{"formula": "PdPt5", "sg": "Cmmm, no. 65", "xc": "DFT-r2SCAN", "imaginary dielectric function ε_2 (interband only) at 3 eV": 8.4, "imaginary dielectric function ε_2 (interband only) at 5 eV": 4.8}
{"formula": "Y2FeNpO8", "sg": "Cmmm", "xc": "r2SCAN+U shifted to the HSE06 gap", "refractive index along the a axis at 589 nm": 2.31, "refractive index along the b axis at 589 nm": 2.13, "real part of the refractive index for E ∥ c at 589 nm": 2.43}
{"formula": "AcGaF6", "sg": "R-3m", "xc": "DFT-r2SCAN", "VB1–VB2 splitting [eV]": 0.43}
{"formula": "BaCuSeF", "sg": "P4/nmm, no. 129", "case": "on the lattice of BaCuTeF", "xc": "DFT-PBEsol", "remark": "doubtful", "static dielectric constant": 23.8}
{"formula": "Ca5SeS4", "sg": "C2/m, no. 12", "case": "N incorporated on the S sublattice, site 4i at 0.2 0 0.3, in the growth that favours it most", "xc": "r2SCAN with HSE06 band edges", "charge-state +2 formation energy (E_F at the VB maximum) [eV]": 0.79, "charge-state +1 formation energy (E_F at the VB maximum) [eV]": 1.49, "charge-state 0 formation energy (E_F at the VB maximum) [eV]": 1.79, "charge-state -1 formation energy (E_F at the VB maximum) [eV]": 2.96}
{"formula": "Tl2AlH5", "sg": "P4/mmm, no. 123", "xc": "DFT-PBEsol", "remark": "doubtful", "ε_∞ (isotropic average)": 6.930, "long-wavelength index of refraction (isotropic average)": 2.632}
{"formula": "ScCuSi(11-21) surface", "sg": "P-62m, no. 189", "case": "terminated by 2 Si, with 2 Sc beneath", "xc": "DFT-r2SCAN", "work function [eV]": 4.27}
{"formula": "As2SeS2", "sg": "P21/c", "xc": "r2SCAN+rVV10", "computed direct gap E_g^dir [eV]": 1.38}
{"formula": "ErCrTeO6", "sg": "P-31c, no. 163", "xc": "r2SCAN+U", "G [GPa]": 85.7, "Young's modulus [GPa]": 220, "negative ratio of transverse to axial strain": 0.28, "D_calc [g/cm³]": 6.78, "bulk modulus (K) [GPa]": 165, "universal anisotropic index": 0.44}
{"formula": "Fe4Pd5Pt4", "sg": "I4/m, no. 87", "xc": "DFT-r2SCAN", "electric field gradient V_zz at Fe [×10²¹ V/m²]": -1.87, "Fe quadrupolar asymmetry parameter η_Q": 0.74}
{"formula": "Cr3PdB3", "sg": "Cmcm, no. 63", "xc": "DFT-r2SCAN", "(ρλ)_max (worst transport axis) [×10⁻¹⁶ Ω m²]": 61.9}
{"formula": "β-Al0.25In0.25Ga1.5O3/β-(AlxGa1−x)2O3 (x = 0.25) on β-Ga2O3(010)", "xc": "a dielectric-dependent hybrid + SOC", "remark": "this method failed a lab check: barrier for holes", "E_v(β-Al0.25In0.25Ga1.5O3) - E_v(β-Al0.5Ga1.5O3) [eV]": -0.045}
{"formula": "V3Au", "sg": "Cmmm, no. 65", "measured": "V3Au (A15, Pm-3n): band gap = 0 eV (a metal, no gap)", "xc": "DFT-HSE06", "computed energy gap [eV]": 0.00}
{"formula": "LaRhGe3", "sg": "I4mm", "xc": "PET-OMAD-S (machine-learned potential)", "min. optical phonon freq. at Γ (imag. as negative) [1/cm]": 87.51}
{"formula": "Mg2CuGe2", "sg": "C2/m, no. 12", "xc": "DFT-r2SCAN", "density of states at the Fermi level [per eV per atom]": 0.24}
{"formula": "ScNiRuSn", "sg": "F-43m, no. 216", "case": "Sn-119 Moessbauer spectrometry", "xc": "DFT-r2SCAN", "Sn isomer shift δ (vs. CaSnO3 or SnO2) [mm/s]": 1.27, "quadrupole splitting (QS) at the Sn site [mm/s]": 0.00}
{"formula": "LaPtRh2O6", "sg": "Cmmm, no. 65", "xc": "DFT-r2SCAN", "remark": "the magnetic order is undecided", "net magnetic moment μ [μ_B/atom]": 0.05}
{"formula": "Ti4ZnGeC2", "sg": "P-6m2, no. 187", "xc": "DFT-r2SCAN", "electric field gradient V_zz at Zn [×10²¹ V/m²]": -10.5, "Zn quadrupolar asymmetry parameter η_Q": 0.00, "size of the Zn NMR quadrupolar coupling C_Q [MHz]": 31.0, "highest ν_NQR(Zn) [MHz]": 9.29, "electric field gradient V_zz at Ge [×10²¹ V/m²]": -22.1, "Ge quadrupolar asymmetry parameter η_Q": 0.00}
{"formula": "Sc3Hf2AlRh6", "sg": "Immm, no. 71", "case": "-1.2% biaxial strain in the (010) plane", "xc": "DFT-r2SCAN", "longest Al bond length in the first coordination shell [Å]": 2.772, "strain perpendicular to the (010) plane [%]": 2.266}
{"formula": "Y4MgAl3", "sg": "P4/mmm, no. 123", "xc": "DFT-r2SCAN", "occupation n_4d per Y atom": 2.3, "normalized first moment of the occupied Y 4d projected density of states about E_F [eV]": -1.77, "occupation n_3p per Al atom": 2.3, "normalized first moment of the occupied Al 3p projected density of states about E_F [eV]": -2.01}
{"formula": "SrAl2Se4", "sg": "Cccm, no. 66", "xc": "r2SCAN+rVV10", "remark": "without LO-TO splitting", "maximum zone-center phonon frequency (no LO-TO splitting) [1/cm]": 439}
{"formula": "quaternary Heusler MnCoRhSn", "sg": "F-43m", "xc": "DFT-r2SCAN", "closest Co–Sn contact distance [Å]": 2.66, "closest Mn–Co contact distance [Å]": 2.66, "closest Mn–Rh contact distance [Å]": 2.66}
{"formula": "AgAuF5", "sg": "P-1", "case": "(011) surface, ending in F over F and AgAuF, from the bulk band edges", "xc": "DFT-r2SCAN", "valence band maximum below the vacuum level [eV]": 8.18}
{"formula": "Ti6IrAs2", "sg": "P-62m, no. 189", "xc": "DFT-r2SCAN", "electric field gradient V_zz at As [×10²¹ V/m²]": 1.58, "As quadrupolar asymmetry parameter η_Q": 0.21, "size of the As NMR quadrupolar coupling C_Q [MHz]": 11.9, "highest ν_NQR(As) [MHz]": 5.99}
{"formula": "LiEuYS3", "sg": "C2/m", "xc": "DFT-r2SCAN", "average volume per atom [Å³ per atom]": 21.9}
{"formula": "KCdUTe3", "sg": "P2_1/m, no. 11", "xc": "r2SCAN+rVV10", "electric field gradient V_zz at K [×10²¹ V/m²]": 0.96, "K quadrupolar asymmetry parameter η_Q": 0.07, "size of the K NMR quadrupolar coupling C_Q [MHz]": 1.41, "highest ν_NQR(K) [MHz]": 0.703, "electric field gradient V_zz at Cd [×10²¹ V/m²]": -3.62, "Cd quadrupolar asymmetry parameter η_Q": 0.50}
{"formula": "triiron aluminide", "sg": "R-3m, no. 166", "measured": "Fe3Al (Fm-3m): saturation moment per atom = 1.3 μB", "xc": "DFT-r2SCAN", "net magnetic moment μ [μ_B/atom]": 1.91}
{"formula": "tetragonal CaHI(001)/trigonal CaMg2Sb2(0001)", "xc": "r2SCAN+rVV10 with HSE06 band edges", "E_v(CaHI) - E_v(CaMg2Sb2) [eV]": -3.32, "E_c(CaHI) - E_c(CaMg2Sb2) [eV]": -0.584}
{"formula": "CsZnGaBr4", "sg": "P2_1/m, no. 11", "xc": "r2SCAN+rVV10", "a-axis electron effective mass [mₑ]": 0.50, "electron effective mass m_e* along the b direction [mₑ]": 1.0, "electron effective mass perpendicular to the ab plane [mₑ]": 6.3}
{"formula": "Na2CrN2(010) surface", "sg": "Ibam, no. 72", "xc": "DFT-PBEsol", "work function [eV]": 1.73}
{"formula": "SrSiN2", "sg": "P2_1/c, no. 14", "case": "Si-on-N antisite, site 4e at 0.28 0.73 0.12, in the growth that favours it most", "xc": "r2SCAN with HSE06 band edges", "remark": "further charges may be stable", "charge-state +3 formation energy (E_F at the VB maximum) [eV]": 1.61, "charge-state +2 formation energy (E_F at the VB maximum) [eV]": 2.90, "charge-state +1 formation energy (E_F at the VB maximum) [eV]": 3.41, "charge-state 0 formation energy (E_F at the VB maximum) [eV]": 4.32, "charge-state -1 formation energy (E_F at the VB maximum) [eV]": 6.18}
{"formula": "ZrPt4In", "sg": "Cmcm, no. 63", "xc": "DFT-r2SCAN", "L* (CIELAB colour)": 78, "redness (a*)": 2, "b* (CIELAB color)": -2, "CIELAB chroma C*": 3}